Calculated properties

Calculations on Mg5Ir2 [#194] with r²SCAN yield an unscreened intraband plasma energy of 3.55 eV, a lowest of the three principal unscreened plasma energies of 2.75 eV, an energy of the lowest-lying plasmon of 13.08 eV, a −Re(ε)/Im(ε) at a wavelength of 633 nm of 0.29, a total solar absorptance of an opaque surface of 40 % and a T_vis of a 10 nm film of 27 %.
With r²SCAN, we obtain for ZrNb2Tc3 [P4/mmm] an unscreened intraband plasma energy of 5.89 eV, a lowest of the three principal unscreened plasma energies of 5.61 eV, an energy of the lowest-lying plasmon of 11.63 eV, a total solar absorptance of an opaque surface of 40 %, a T_vis of a 10 nm film of 10 % and an energy width ΔE of the hyperbolic window of 0.00 eV.
With r2SCAN+rVV10, we obtain for Ta2TeSe2 [#12] an unscreened intraband plasma energy of 1.70 eV, a lowest of the three principal unscreened plasma energies of 1.31 eV, an energy of the lowest-lying plasmon of 20.13 eV, a total solar absorptance of an opaque surface of 63 %, a T_vis of a 10 nm film of 41 % and an energy width ΔE of the hyperbolic window of 0.00 eV.
Calculations on HoTiGe [#129] with r²SCAN yield an unscreened intraband plasma energy of 2.82 eV, a lowest of the three principal unscreened plasma energies of 1.67 eV, an energy of the lowest-lying plasmon of 15.82 eV, a total solar absorptance of an opaque surface of 52 %, a T_vis of a 10 nm film of 25 % and an energy width ΔE of the hyperbolic window of 0.00 eV.